Simulation summary

LuNiAl₂ [Cmcm, no. 63]
functional: r2SCAN
linear strain along a (%) per 1% increase in volume: 0.23
percent change in lattice parameter b per 1% change in volume: 0.42
per cent change in c-axis length for a unit-cell volume change of 1 per cent: 0.35

Cu2TlAlTe4 [I-42m]
functional: PET-OMAD-S+D3(BJ) (machine-learned potential)
E_f: -0.1 eV atom⁻¹

Ba4InSbO8 [Cmmm], electrons
functional: HSE06 + spin-orbit coupling
Seebeck coefficient (1e+18 cm⁻³ doping, 900 K): -518 μV K⁻¹
Seebeck coefficient (1e+19 cm⁻³ doping, 900 K): -322 μV K⁻¹
Seebeck coefficient (1e+20 cm⁻³ doping, 900 K): -144 μV K⁻¹

BaAuO₂ [P6₃/mmc, no. 194]
functional: r2SCAN
R at λ = 450 nm: 22 %
R at λ = 550 nm: 18 %
R at λ = 633 nm: 18 %
R at λ = 650 nm: 18 %

La₃RhZn [C2/m, no. 12]
functional: r2SCAN
ħω_p (intraband, unscreened): 2.31 eV
minimum principal-axis bare plasma energy ħω_p,min: 2.03 eV
energy of the lowest plasmon mode: 11.23 eV
plasmonic quality factor −ε_1/ε_2 at 633 nm: 0.29
α_s (opaque sample): 39 %
visible light transmission (VLT) through a 10 nm film: 25 %

NbCr₂Se₅S [Cm, no. 8]
functional: HSE06
largest single-site spin moment (m_max): 3.032 μB

tavorite-type Fe(SO₄)(OH)
functional: r2SCAN+U
V/N: 11 Å³ per atom

VW₃Cr₂B₄ [Amm2, no. 38]
functional: r2SCAN
V/N: 10 Å³ per atom